First-principles data

Q: What does DFT (PBEsol) give for Li2CaAg2P2 in R-3m, #166?
A: The average DOS within approximately ±0.2 eV of the Fermi level is 0.132 states/eV per atom.

Q: What does SevenNet-0 (machine-learned potential) give for CdLaZnIn2 in I4mm?
A: The volume is 25 Å3/atom.

Q: What does r2SCAN+U give for Bi4Cu3V2O14 in P-1, #2?
A: The V-site Vzz is 1.92 ×10²¹ V/m², the EFG asymmetry parameter η at the V site is 0.22, the magnitude of CQ(V) is 2.42 MHz and the highest NQR transition frequency for V is 0.515 MHz.

Task: estimate the DFT (r2SCAN) result for Tl3ThF7 in Cmcm, #63.
Answer: electron–LO-phonon coupling constant αe 4.17, electron-polaron binding energy Eb 143 meV and mean longitudinal optical phonon energy 33 meV

Q: What does DFT (r2SCAN) give for Ni8RuPt2 in P-1, #2?
A: The N(EF) is 0.99 per eV per atom.

Task: estimate the hybrid DFT (HSE06) result for Hg2IrBr8 in C2/m, #12.
Answer: calculated direct band gap 0.93 eV

Q: What does DFT (r2SCAN) give for Y11RuF36 in P1, #1?
A: The volume is 11 Å3/atom.

Q: What does DFT (PBEsol) give for Ru2NiPt8Au in Pmm2, #25 (1/1 superlattice)?
A: The D_calc is 19.08 g cm⁻³, the average nearest-neighbor distance is 2.678 Å, the lattice constant a is 2.723 Å, the length of lattice vector b is 4.528 Å, the lattice parameter c is 14.24 Å and the mean interatomic distance between nickel and its 12 nearest neighbouring atoms is 2.701 Å.